{"formula": "Ga2GeS", "sg": "I-42d", "xc": "PBEsol", "E_form [eV/atom]": -0.31}
{"formula": "Ac2BiTe", "sg": "Pmmn", "xc": "r²SCAN", "E_form [eV/atom]": -1.55}
{"formula": "KH4Cl5", "sg": "I41/a", "xc": "r²SCAN", "computed band gap [eV]": 6.34}
{"formula": "lanthanum tantalate", "sg": "I41/a", "case": "(001) face, 8.6 Å film", "xc": "N12-SX", "computed direct band gap [eV]": 5.984}
{"formula": "Hf-Nb-Mn compound Hf3NbMn4", "sg": "Pmmm", "xc": "r²SCAN", "MFA critical temperature T_c [K]": 1010, "θ_CW [K]": 946}
{"formula": "AuSn4(001) (Ccce)/In4Sn3O12(001) (P-1) interface", "xc": "r2SCAN+rVV10", "closest atomic contact across the interface [Å]": 2.04, "dipole potential step across the interface [eV]": -0.816}
{"formula": "C30H38N6O2", "sg": "P-1", "xc": "r2SCAN+rVV10", "E_hull [meV per atom]": 191, "atomisation energy per atom [eV/atom]": 4.74, "density [g/cc]": 1.27}
{"formula": "lithium lead neptunium chloride Li2PbNpCl8", "sg": "P-1", "xc": "r2SCAN+rVV10 shifted to the HSE06 gap", "refractive index extrapolated to infinite wavelength": 1.82, "optical dielectric constant": 3.30, "refractive index n (λ = 589 nm)": 1.86, "optical anisotropy Δn in the long-wavelength limit": 0.084, "optical birefringence at 589 nm": 0.095, "Abbe coefficient": 26}